First-principles data

r2SCAN meta-GGA gives Ca₂Ga(CN₂)₂N (R3m, no. 160) a conventional cell volume (hexagonal axes) of 401.7 Å³ and a number of atoms in the cell of 30. r2SCAN+rVV10 gives CsZr₁₂Si₁₂Sb₈Te₄ (Fmmm, no. 69) a cell volume V of 3551 Å³ and a number of atoms in the cell of 148. r2SCAN+rVV10 predicts that CsPrZnS3 (Cmcm) has a cell volume V of 688.1 Å³, a number of atoms in the cell of 24 and a volume per atom of 28.67 Å³. r2SCAN meta-GGA gives BaAu₂Se₂ (P4₁2₁2, no. 92) a volume of the conventional unit cell (Z = 4) of 595.2 Å³. PBE+D2 gives hcp tin a cell volume V (2 atoms) of 57.96 Å³. PET-OMat-S (machine-learned potential) predicts that Cu3Ti-type Cu₃Sn has a unit cell volume (8 atoms) of 115.8 Å³. sX-LDA predicts that NaGeO₆I (P312, no. 149) has a cell volume V (9 atoms) of 103.7 Å³ and a volume per atom of 11.52 Å³. DFT (PBEsol) gives marcasite-type ruthenium diarsenide (Pnnm, no. 58) a cell volume V (Z = 2) of 99.36 Å³. rev-vdW-DF2 gives Nb₂O₂BrF₅ (P-1, no. 2) a cell volume of 362.2 Å³, a number of formula units Z of 2 and a volume per atom of 18.11 Å³. r2SCAN meta-GGA predicts that HfAgAu₇ (Fmm2, no. 42) has a unit-cell volume (36 atoms) of 644.7 Å³ and a volume per atom of 17.91 Å³. PET-OMAD-S (machine-learned potential) predicts that SrMo₂S₆ (C2/m, no. 12) has a unit cell volume (Z = 2) of 410.9 Å³. r2SCAN+rVV10 predicts that K₂IrO₃ (Immm, no. 71) has a volume of the unit cell (12 atoms) of 200.0 Å³. r2SCAN+U gives Fe2OF4 (P2/m) a unit cell volume of 187.7 Å³ and a number of formula units Z of 2. r2SCAN meta-GGA gives BiSbTe2S (R3m) a volume of the conventional unit cell (hexagonal axes, Z = 3) of 483.6 Å³. DFT (PBEsol) predicts that Zr₂GeSiO₈ (I-4, no. 82) has a cell volume of 242.3 Å³, a number of formula units Z of 2 and a volume per atom of 10.09 Å³. r2SCAN meta-GGA gives MnFe₃Pt₂Al₆ (I4mm, no. 107) (remark: doubtful: it relaxed to a cell whose proportions differ from the given one's by over 8%) a unit cell volume of 317.3 Å³ and a number of formula units Z of 2. r2SCAN meta-GGA predicts that CuGaGeS4 (I-4) has a unit-cell volume (14 atoms) of 287.3 Å³. r2SCAN meta-GGA predicts that Ca₂Ru₇O₁₈ (P-1, no. 2) has a volume of the unit cell (27 atoms) of 310.8 Å³ and a volume per atom of 11.51 Å³. DFT (PBEsol) predicts that MoMn₂Al (Fm-3m, no. 225) has a conventional cell volume (16 atoms) of 197.6 Å³. PET-OMAD-S (machine-learned potential) predicts that tungsten trisulfide (Imma, no. 74) has a cell volume of 301.6 Å³ and a number of formula units Z of 4. DFT (PBE) predicts that Ni₃Sn (Pmmn, no. 59) has a conventional cell volume of 104.1 Å³ and a number of formula units Z of 2. r2SCAN+rVV10 predicts that Hg₅TeSe₄ (P3m1, no. 156) has a cell volume V (20 atoms) of 602.8 Å³. PET-OMat-S (machine-learned potential) gives Zr₂Zn₂AlIn₃ (Fmmm, no. 69) a unit cell volume (32 atoms) of 629.7 Å³. MACE-MPA-0 (machine-learned potential) predicts that Sc₃Cu₃Se₄S₂ (Cm, no. 8) has a volume of the unit cell (Z = 2) of 488.2 Å³ and a volume per atom of 20.34 Å³. PET-MAD-S 1.6 (machine-learned potential) predicts that Si₂GeC (C2/m, no. 12) has a cell volume of 243.1 Å³, a number of formula units Z of 4 and a volume per atom of 15.19 Å³. MS1 gives AlZr₃ (Pmm2, no. 25) a volume of the conventional unit cell (4 atoms) of 85.70 Å³ and a volume per atom of 21.43 Å³. MACE-MPA-0 (machine-learned potential) predicts that Sr₂AlTaTe₆ (C2/m, no. 12) has a unit cell volume (20 atoms) of 638.7 Å³. DFT (PBEsol) gives Cs₂NiPt₃Ge₄ (C222, no. 21) a cell volume V (Z = 2) of 473.0 Å³. rev-vdW-DF2 gives Sb₄ScBi₃Se₆Te₆ (Pm, no. 6) a volume of the conventional unit cell of 605.1 Å³, a number of atoms in the cell of 20 and a volume per atom of 30.25 Å³. DFT (PBEsol) gives Tl₂O₆BrCl (R3m, no. 160) a unit cell volume (hexagonal axes, 30 atoms) of 522.3 Å³. r2SCAN meta-GGA gives CoRhSi (Cmcm) a volume of the conventional unit cell of 145.6 Å³ and a number of formula units Z of 4. PET-MAD-S 1.6 (machine-learned potential) predicts that Sr₂MgSe₃ (Immm, no. 71) has a conventional cell volume of 328.6 Å³ and a number of formula units Z of 2.